Simulation summary

We ran GGA-PBEsol on MnNi₆Co (space group #38) and found that its unit cell volume is 169.9 Å³, its number of atoms in the cell is 16 and its volume per atom is 10.62 Å³.
When Rh (space group Fm-3m) is calculated with GGA-PBEsol, the volume of the conventional unit cell is 54.00 Å³ and the number of atoms in the cell is 4.
We ran rigid-ion Morse (force field) on SnGeO₄ (space group #113) and found that its volume of the conventional unit cell is 127.6 Å³ and its number of formula units Z is 2.
When Ba4Ta2O9 (space group P63/m) is calculated with HSE06 hybrid DFT, the volume of the conventional unit cell is 531.0 Å³ and the number of atoms in the cell is 30.
We ran r2SCAN meta-GGA on Pb3Nb2O8 (space group R-3m) and found that its unit cell volume (hexagonal axes, Z = 3) is 631.4 Å³.
When W₃Mo₂Se₆Cl₆ (space group #157) is calculated with r²SCAN+rVV10, the unit cell volume (Z = 1) is 374.9 Å³.
When CsEuTe₂ (space group #194) is calculated with MACE-MPA-0 (machine-learned potential), the unit cell volume is 348.7 Å³ and the number of formula units Z is 2.
We ran r2SCAN meta-GGA on SrAu₂In₄ (space group #65) and found that its volume of the unit cell is 350.4 Å³ and its number of formula units Z is 2.
When TiNb2CN2 (space group I4mm) is calculated with r²SCAN+SOC, the unit cell volume (Z = 2) is 126.7 Å³ and the volume per atom is 10.56 Å³.
We ran HSE06+D3(BJ) on ScBi₃Se₄Cl₄ (space group #8) and found that its cell volume V is 658.7 Å³ and its number of atoms in the cell is 24.
We ran HSE06 hybrid DFT on PdCu₄ (space group #71) and found that its cell volume V is 126.5 Å³ and its number of formula units Z is 2.
We ran PET-MAD-S 1.6 (machine-learned potential) on SrAgSi (space group #194) and found that its cell volume V is 150.6 Å³ and its number of atoms in the cell is 6.
We ran AM05 on Zr2NbTaN4 (space group Pmm2) and found that its unit-cell volume is 88.62 Å³ and its number of formula units Z is 1.
We ran r²SCAN+U on CoAl₃O₆ (space group #148) and found that its conventional cell volume (hexagonal axes) is 511.2 Å³, its number of atoms in the cell is 60 and its volume per atom is 8.520 Å³.
When SrCoRuGe₂ (space group #119) is calculated with HSE06 hybrid DFT, the cell volume V is 183.5 Å³ and the number of formula units Z is 2.
When Tl₂CdGeTe₄ (space group #121) is calculated with HSEsol, the cell volume V is 493.6 Å³ and the number of atoms in the cell is 16.
When Sr₈NiZn₂ (space group #12) is calculated with r²SCAN+rVV10, the volume of the conventional unit cell (22 atoms) is 948.9 Å³.
When Ba₄Nb₂WO₁₂ (space group #160) is calculated with r2SCAN meta-GGA, the cell volume (hexagonal axes, 57 atoms) is 815.7 Å³.
We ran HSE06 hybrid DFT on Ca₂Pb₄Se₃S₃ (space group #10) and found that its conventional cell volume is 325.0 Å³ and its number of formula units Z is 1.
When Ge₃Sb₂Se₆ (space group #156) is calculated with r²SCAN+D4, the cell volume V is 564.1 Å³ and the number of formula units Z is 2.
When LaAlSc2O6 (space group P-3m1) is calculated with GGA-PBEsol, the volume of the conventional unit cell (Z = 1) is 129.4 Å³ and the volume per atom is 12.94 Å³.
We ran PBE+D3 on BC8 C and found that its cell volume V is 89.09 Å³ and its number of atoms in the cell is 16.
We ran MACE-MPA-0 (machine-learned potential) on SmGd (space group #194) and found that its volume of the conventional unit cell (4 atoms) is 132.6 Å³.
We ran r2SCAN meta-GGA on BaThCd₄ (space group #191) and found that its volume of the conventional unit cell is 180.8 Å³ and its number of atoms in the cell is 6.